Simulation summary

## monoclinic K2SiS4 (space group No. 12)
r2SCAN+rVV10 results
E_hull: 2 meV per atom
E_coh: 3.83 eV atom⁻¹
ρ_calc: 2.15 g/cc

## CoNiCu4 (space group P4/mmm)
EAM (force field) results
lowest Γ-point phonon frequency excluding acoustic modes (imaginary reported as negative): 88.11 cm⁻¹

## monoclinic RbTl2MoBr8 (space group No. 10)
r2SCAN+U+rVV10 results
net magnetic moment μ: 0.0 μ_B/atom

## orthorhombic Y2MgRu2 (space group No. 71)
DFT-r2SCAN results
bulk modulus B0: 89 GPa

## monoclinic BaAu(SeO3)2 (space group No. 15)
DFT-r2SCAN results
average Bader volume of Ba: 25.3 Å^3
average Bader volume of Au: 22.6 Å^3
average Bader volume of Se: 15.9 Å^3
average Bader volume of O: 16.2 Å^3

## cubic Lu2O3 (space group No. 206)
r2SCAN+rVV10 results
E_form: -3.9 eV atom⁻¹
expt.: formation enthalpy -449.8 kcal/mol (298 K)

## tetragonal AgInGeTe4 (space group No. 82)
r2SCAN and r2SCAN+rVV10 results
static εr: 14

## Zr2NbIr (space group P4/mmm)
DFT-r2SCAN results
shear modulus of elasticity: 34.8 GPa
Young's modulus E: 97.3 GPa
Poisson's ratio σ: 0.40
ρ_calc: 10.4 g/cc
bulk modulus: 162 GPa
universal anisotropy index A^U: 2.0

## orthorhombic Ru5Si3(100) with a face-centered cubic Pt(111) overlayer, lattice match 3
r2SCAN+rVV10 results
work of separation W_sep: 4.47 J/m²
shortest nearest-neighbor distance across the interface: 2.32 Å
work function difference (Pt minus Ru5Si3): 1.25 eV

## rhombohedral Cd3(OH)2Cl4 (0001) (space group No. 166)
r2SCAN+rVV10 results
surface ionisation energy I at the semilocal level: 8.42 eV
surface semi-local DFT electron affinity (EA): 7.28 eV

## tetragonal Zn4BeS5 (space group No. 82)
DFT-HSE06 results
calculated electronic band gap: 3.9 eV

## trigonal Sr3P6O6N8 (space group No. 147)
DFT-r2SCAN results
number of electrons in occupied 3p states per P atom: 1.4
phosphorus 3p band centre (filled states only, valence band top at zero): -6.71 eV
number of electrons in occupied 2p states per O atom: 5.1
oxygen 2p band centre (filled states only, valence band top at zero): -3.59 eV
number of electrons in occupied 2p states per N atom: 4.5
nitrogen 2p band centre (filled states only, valence band top at zero): -3.74 eV

## V3GaC2 (space group P63/mmc), (10-10) surface, ending in 0.5 Ga (out of VGa) over V (out of VC), C (out of VC), VGa0.5 (out of VGa) and VC
DFT-r2SCAN results
isotropic part of the surface stress tensor (positive for tension): 2.0 N/m

## monoclinic ScTi2TaN4 (space group No. 10)
DFT-r2SCAN results
atomic volume: 10 Å³ per atom

## triclinic V2W3 (space group No. 2)
DFT-r2SCAN results
bulk modulus B0: 270 GPa

## monoclinic Ag5Au5Al2 (space group No. 12)
DFT-r2SCAN results
spectral reflectance R(λ) at 450 nm: 66 %
spectral reflectance R(λ) at 550 nm: 72 %
spectral reflectance R(λ) at 633 nm: 80 %
spectral reflectance R(λ) at 650 nm: 81 %

## orthorhombic Cu2CdGeSe2S2 (space group No. 42), conduction electrons
r2SCAN + spin-orbit coupling results
remark: The undoped crystal's own electrons and holes change the coefficient by 10 μV/K or more up to 10¹⁸ per cm³ at 600 K and up to 10¹⁹ at 900 K, and the second set's often at heavier doping and lower temperature too. Those values hang on the gap, and on giving electrons and holes the same relaxation time. r2SCAN usually makes a gap too narrow. HSE06 gives these bands a gap of 1.19 eV
maximum PF/τ at 300 K with a Seebeck coefficient of at least 100 μV/K in magnitude: 1.2 ×10¹⁰ W/(m K² s)
maximum PF/τ at 600 K with a Seebeck coefficient of at least 100 μV/K in magnitude: 3.5 ×10¹⁰ W/(m K² s)
maximum PF/τ at 900 K with a Seebeck coefficient of at least 100 μV/K in magnitude: 18 ×10¹⁰ W/(m K² s)

## monoclinic K2PO4 (space group No. 14)
DFT-r2SCAN results
mean Bader effective charge QB of K: 0.88 e
mean Bader effective charge QB of P: 3.81 e
mean Bader effective charge QB of O: -1.39 e

## MoSi2-type OsAl2
OFR2 results
atomic volume: 14 Å³ per atom

## triclinic Pd7Cu4In (space group No. 2)
DFT-r2SCAN results
number of electrons in occupied 5p states per In atom: 2.1
centre of gravity of the occupied In 5p states with respect to the Fermi energy: -3.84 eV

## cubic spinel ZnAl2S4(110) with a cubic Lu2Ti2O7(110) overlayer
r2SCAN+rVV10 results
work of separation W_sep: 0.81 J/m²
shortest nearest-neighbor distance across the interface: 1.77 Å
interface dipole potential: -1.50 eV

## rhombohedral Ti4MnSe8 (space group No. 166), Pb substitutional on Ti (Pb_Ti) (site 2 of 2), 1 in 16
HISS results
largest atomic spin magnetic moment: 4.637 μ_B

## rhombohedral Ba4PbCl10 (space group No. 166)
r2SCAN+rVV10 results
Ba RMS displacement per axis at 298 K: 0.116 Å
Pb RMS displacement per axis at 298 K: 0.229 Å
Cl RMS displacement per axis at 298 K: 0.130 Å

## monoclinic HfGe2O6 (space group No. 15), F substitutional on O (F_O), site 8f at 0.13 0.49 0.95
DFT-HSE06 results
remark: further charges may be stable
(1-/1+) transition level above the valence band: 4.16 eV
(1-/1+) transition level below the conduction band: 1.81 eV